First-principles data

r2SCAN predicts that tetragonal AlCr$_{4}$Si [P4/mmm, No. 123] has a volume of the unit cell of 75.30 Å³, a number of atoms in the cell of 6 and a volume per atom of 12.55 Å³.